Calculated properties

Crystal & Symmetry & System & Method & Result \\
\hline
C22H12N2O2S & P-1 & at 3 GPa & rVV10 & longest distance from O to its first shell of neighbours 1.461 Å; change in volume -12.35 % \\
C10H22MgN4O16P4 & P-1 & at 2 GPa & rVV10 & longest distance from O to its first shell of neighbours 1.802 Å; change in volume -6.336 % \\
titanium vanadium oxide (Ti3VO8) & Immm & +1.5% biaxial strain in the (100) plane & r2SCAN & longest distance from O to its first shell of neighbours 1.998 Å; strain normal to the (100) plane -1.064 % \\